First-principles data

According to r2SCAN+U, OsNiSrO6 [P312] (element: Li) has a calculated band gap once filled with Li of 0.00 eV.

According to r2SCAN+U, Cr3O8 [Pnnm] (element: Li) has a calculated band gap once filled with Li of 1.95 eV.